Calculations on In5AgAuPd5 (Cm) with DFT (PBEsol) yield a unit cell volume of 480.1 Å³ and a number of atoms in the cell of 24.

Calculations on ZnHgSe2 (P3m1) with PBE+D3(BJ) yield a unit cell volume of 104.6 Å³ and a number of formula units Z of 1.